DFT results

* Gd₂CBr in R3̄m, rhombohedral: a learned potential, on slabs that it relaxed and DFT didn't area-weighted surface energy of the Wulff shape (MLIP-relaxed slabs, no DFT relaxation) 0.92 J/m², area fraction of the dominant facet family in the Wulff shape (MLIP-relaxed slabs, no DFT relaxation) 34 %, equilibrium morphology flatness from MLFF-optimised slabs without DFT re-optimisation 1.82, Wulff shape elongation (MLIP-relaxed slabs, no DFT relaxation) 1, Wulff shape sphericity (MLIP-relaxed slabs, no DFT relaxation) 0.88
* TlNbF₆ (thallium niobium fluoride) in R3̄, rhombohedral: a learned potential, on slabs that it relaxed and DFT didn't area-weighted surface energy of the Wulff shape (MLIP-relaxed slabs, no DFT relaxation) 0.17 J/m², area fraction of the dominant facet family in the Wulff shape (MLIP-relaxed slabs, no DFT relaxation) 50 %, equilibrium morphology flatness from MLFF-optimised slabs without DFT re-optimisation 1, Wulff shape elongation (MLIP-relaxed slabs, no DFT relaxation) 1.02, Wulff shape sphericity (MLIP-relaxed slabs, no DFT relaxation) 0.92